compound  space group  system  functional  remark  result
InCuHfSe3  Cmcm  -  DFT (PBEsol)  -  Debye characteristic temperature from elastic data 218.9 K
HfIrAgSn  I-4m2  -  DFT (PBEsol)  without LO-TO splitting  ω_max(Γ) 157 cm-1
Rh2Al2Si  P-3m1  on the lattice of Co2Al2Si  DFT-LDA  -  calculated E_gap 0.00 eV
Sr2Ca7  P-62m  -  r2SCAN meta-GGA  -  site-projected magnetic moment of Sr 0.10 μB
Sr5SnS6  C2/m  -  r2SCAN and r2SCAN+rVV10  -  static relative permittivity 23.0
Na2LiInSb2  Ibam  -  r2SCAN+rVV10  -  E_hull 0.0 meV per atom; cohesive energy 2.56 eV per atom; crystal density 4.24 g/cm3; formation energy E_f calculated with spin–orbit coupling (SOC) -0.542 eV per atom
C4H7ClN2Na2O4S  Imma  mobile holes (h⁺)  HSE06+SOC  -  peak thermoelectric power factor per relaxation time at room temperature 6.8 ×10¹⁰ W/(m K² s); peak thermoelectric power factor per relaxation time at 600 K 9.9 ×10¹⁰ W/(m K² s); peak thermoelectric power factor per relaxation time at 900 K 12 ×10¹⁰ W/(m K² s)
hexagonal MoTe2(0001) on top of cubic InSb(110), coincidence cell 3  -  -  r2SCAN+rVV10  -  interface separation energy 0.220 J/m²; minimum interfacial distance 3.52 Å; interface dipole (ID) 0.00757 eV